BeO(112̄0) grown on GaSb(110) by r2SCAN+rVV10 with HSE06 band edges => valence band offset (film relative to the substrate) -3.91 eV, conduction band offset (film relative to the substrate) 5.07 eV
Ca2TbUO6 (R3) by r2SCAN+U shifted to the HSE06 gap => n(0) 1.93, clamped-ion dielectric permittivity ε(∞) 3.72, optical constant n at 589 nm 1.97, zero-frequency electronic birefringence Δn(0) 0.017, birefringence Δn at 589 nm 0.017, Abbe number 37
monoclinic CdSbP (C2) by HSE06+D3 => heat of formation 0.0 eV per atom
tetragonal Na₂SrP₄O₁₂ (P4/nbm) by r2SCAN meta-GGA => pressure derivative of the band gap 56.0 meV/GPa, calculated band-gap deformation potential dE_g/d ln V -3.45 eV, calculated hydrostatic deformation potential of the lowest direct gap (dE/d ln V) -3.45 eV, bulk modulus 61.6 GPa